Simulation summary

r2SCAN+rVV10 predicts that a (221) slab of ordered Cd0.375Zn0.625Br2 (space group #10) has a surface energy of 0.23 J/m².
PBEsol gives Zn3Se2Te (space group #21) a formation energy of -0.42 eV per atom.